Formula  Symmetry  Method  Result
La2Ni3InSi4  P-4m2  r²SCAN  Vzz(La) 6.54 ×10²¹ V/m²; EFG asymmetry parameter η at the La site 0.58; size of the La NMR quadrupolar coupling CQ 32.6 MHz; highest nuclear quadrupole resonance frequency of lanthanum 6.74 MHz; Vzz(In) -5.89 ×10²¹ V/m²; EFG asymmetry parameter η at the In site 0.00
La-Ni-Rh compound La3Ni7Rh2  No. 166  r²SCAN  Vzz(Rh) -4.98 ×10²¹ V/m²; EFG asymmetry parameter η at the Rh site 0.00
francium protactinium selenide (Fr5PaSe5)  No. 12  r²SCAN+rVV10  Vzz(Pa) 34.9 ×10²¹ V/m²; EFG asymmetry parameter η at the Pa site 0.43
V3PdAg  I4mm  r²SCAN  Vzz(Pd) -4.85 ×10²¹ V/m²; EFG asymmetry parameter η at the Pd site 0.02; size of the Pd NMR quadrupolar coupling CQ 77.3 MHz; highest nuclear quadrupole resonance frequency of palladium 23.2 MHz; Vzz(Ag) -4.25 ×10²¹ V/m²; EFG asymmetry parameter η at the Ag site 0.05
Y2Cu(SO4)2(TeO3)2  No. 2  r²SCAN  Vzz(Te) -49.4 ×10²¹ V/m²; EFG asymmetry parameter η at the Te site 0.18; Vzz(S) -1.84 ×10²¹ V/m²; EFG asymmetry parameter η at the S site 0.85; size of the S NMR quadrupolar coupling CQ 3.09 MHz; highest nuclear quadrupole resonance frequency of sulfur 1.72 MHz
Zr3GeCN  P-3m1  r²SCAN  Vzz(N) -0.36 ×10²¹ V/m²; EFG asymmetry parameter η at the N site 0.00; size of the N NMR quadrupolar coupling CQ 0.177 MHz; highest nuclear quadrupole resonance frequency of nitrogen 0.133 MHz
Ag3MgF6  P21/c  r²SCAN  Vzz(Mg) -1.07 ×10²¹ V/m²; EFG asymmetry parameter η at the Mg site 0.04; size of the Mg NMR quadrupolar coupling CQ 5.14 MHz; highest nuclear quadrupole resonance frequency of magnesium 1.54 MHz
yttrium zirconium germanide (Y2ZrGe2)  No. 127  r²SCAN  Vzz(Ge) 9.84 ×10²¹ V/m²; EFG asymmetry parameter η at the Ge site 0.30; size of the Ge NMR quadrupolar coupling CQ 46.6 MHz; highest nuclear quadrupole resonance frequency of germanium 7.72 MHz
TlHgBr2F  No. 11  r²SCAN+rVV10  Vzz(Tl) 4.72 ×10²¹ V/m²; EFG asymmetry parameter η at the Tl site 0.96; Vzz(F) 5.58 ×10²¹ V/m²; EFG asymmetry parameter η at the F site 0.07
potassium barium neptunium fluoride (K2BaNpF8)  No. 119  r²SCAN+U  Vzz(Ba) -4.54 ×10²¹ V/m²; EFG asymmetry parameter η at the Ba site 0.00; size of the Ba NMR quadrupolar coupling CQ 25.9 MHz; highest nuclear quadrupole resonance frequency of barium 13.0 MHz; Vzz(F) 4.35 ×10²¹ V/m²; EFG asymmetry parameter η at the F site 0.05
InO2H  No. 58  r²SCAN  Vzz(In) -3.35 ×10²¹ V/m²; EFG asymmetry parameter η at the In site 0.77; size of the In NMR quadrupolar coupling CQ 62.6 MHz; highest nuclear quadrupole resonance frequency of indium 9.91 MHz; Vzz(O) 1.34 ×10²¹ V/m²; EFG asymmetry parameter η at the O site 0.18
V-Cr-Co compound V2CrCo  No. 123  r²SCAN  Vzz(V) 1.30 ×10²¹ V/m²; EFG asymmetry parameter η at the V site 0.79; size of the V NMR quadrupolar coupling CQ 1.63 MHz; highest nuclear quadrupole resonance frequency of vanadium 0.326 MHz; Vzz(Cr) -2.15 ×10²¹ V/m²; EFG asymmetry parameter η at the Cr site 0.00
C6H6N4S2  No. 14  r²SCAN+rVV10  Vzz(S) 17.2 ×10²¹ V/m²; EFG asymmetry parameter η at the S site 0.78; size of the S NMR quadrupolar coupling CQ 28.8 MHz; highest nuclear quadrupole resonance frequency of sulfur 15.8 MHz
V-Ni-Pd compound V5NiPd4  No. 123  r²SCAN  Vzz(Ni) 0.54 ×10²¹ V/m²; EFG asymmetry parameter η at the Ni site 0.00; size of the Ni NMR quadrupolar coupling CQ 2.13 MHz; highest nuclear quadrupole resonance frequency of nickel 1.07 MHz
barium gold indium silicide (Ba2Au6InSi)  No. 166  r²SCAN  Vzz(Ba) -1.46 ×10²¹ V/m²; EFG asymmetry parameter η at the Ba site 0.00; size of the Ba NMR quadrupolar coupling CQ 8.36 MHz; highest nuclear quadrupole resonance frequency of barium 4.18 MHz; Vzz(In) -7.12 ×10²¹ V/m²; EFG asymmetry parameter η at the In site 0.00
GdCuTeS  No. 14  r²SCAN  Vzz(Gd) -10.0 ×10²¹ V/m²; EFG asymmetry parameter η at the Gd site 0.66; size of the Gd NMR quadrupolar coupling CQ 308 MHz; highest nuclear quadrupole resonance frequency of gadolinium 165 MHz; Vzz(Cu) -1.79 ×10²¹ V/m²; EFG asymmetry parameter η at the Cu site 0.34